First-principles data

We ran SevenNet-l3i5 (machine-learned potential) on tetragonal AgO in P4$_{2}$/mmc, tetragonal and found that its volume of the conventional unit cell (4 atoms) is 60.92 Å³. When orthorhombic Ni$_{2}$GeSi in Pmn2$_{1}$, orthorhombic is calculated with r2SCAN, the volume of the conventional unit cell is 100.7 Å³ and the number of formula units Z is 2. We ran r2SCAN on MgAuAs in P63mc and found that its cell volume V (6 atoms) is 117.7 Å³. We ran LDA on rhombohedral Pb$_{2}$Zn$_{2}$SSe$_{3}$ in R3m, rhombohedral and found that its volume of the conventional unit cell (hexagonal axes, 24 atoms) is 638.4 Å³. When monoclinic Ba$_{3}$Bi$_{2}$P$_{4}$ in C2/c, monoclinic is calculated with PBEsol, the cell volume is 1128 Å³ and the number of atoms in the cell is 36. When cubic NbCu$_{3}$Po$_{4}$ in P$\bar{4}$3m, cubic is calculated with r2SCAN+rVV10, the volume of the unit cell (Z = 1) is 220.2 Å³ and the volume per atom is 27.53 Å³. When orthorhombic Mo$_{2}$Mn$_{4}$Al$_{3}$C$_{3}$ in Cmcm, orthorhombic is calculated with r2SCAN, the unit-cell volume (48 atoms) is 573.6 Å³. We ran r2SCAN on tetragonal BaGa$_{4}$B$_{5}$ in P4/mmm, tetragonal and found that its conventional cell volume is 851.4 Å³ and its number of atoms in the cell is 60. We ran PBEsol on rhombohedral B$_{7}$N$_{2}$P$_{4}$As in R3m, rhombohedral and found that its cell volume V (hexagonal axes, 42 atoms) is 430.7 Å³ and its volume per atom is 10.26 Å³. We ran PBE+U on tetragonal Co$_{4}$SO$_{7}$ in I$\bar{4}$m2, tetragonal and found that its unit cell volume (24 atoms) is 275.3 Å³. We ran r2SCAN on triclinic CeTi$_{14}$Sn$_{4}$TcO$_{40}$ in P$\bar{1}$, triclinic and found that its cell volume is 663.6 Å³ and its number of formula units Z is 1. When orthorhombic NdIr$_{2}$B$_{2}$ in Fddd, orthorhombic is calculated with r2SCAN, the unit cell volume (Z = 8) is 600.8 Å³. We ran HSE06 on orthorhombic YCuO$_{3}$ in Pbcm, orthorhombic and found that its volume of the conventional unit cell is 240.6 Å³ and its number of formula units Z is 4. We ran PBE on orthorhombic Ta$_{2}$TiC$_{3}$ in Immm, orthorhombic and found that its volume of the unit cell is 130.9 Å³ and its number of atoms in the cell is 12. When monoclinic Mg$_{3}$Ta$_{2}$N$_{5}$ in C2/m, monoclinic is calculated with r2SCAN, the volume of the conventional unit cell (20 atoms) is 205.0 Å³. When trigonal Ge$_{2}$Ga$_{2}$Se$_{5}$ in P$\bar{3}$m1, trigonal is calculated with rev-vdW-DF2, the unit cell volume is 200.2 Å³ and the number of formula units Z is 1.